{"compound": "α-silver gallium oxide", "method": "PET-OMat-S+D3(BJ) (machine-learned potential)", "conventional cell volume (hexagonal axes, Z = 3) [Å³]": 146.2, "volume per atom [Å³]": 12.18}
{"compound": "LiOsSiTa", "space_group": "F-43m, #216", "method": "PET-OMat-S+D3(BJ) (machine-learned potential)", "conventional cell volume (16 atoms) [Å³]": 217.6}
{"compound": "Ac3N2", "space_group": "R-3m", "method": "r2SCAN+D4", "conventional cell volume (hexagonal axes, Z = 3) [Å³]": 380.6}
{"compound": "ordered CdS0.4Se0.4Te0.2", "space_group": "R3m, #160", "method": "LDA", "conventional cell volume (hexagonal axes, 30 atoms) [Å³]": 820.9}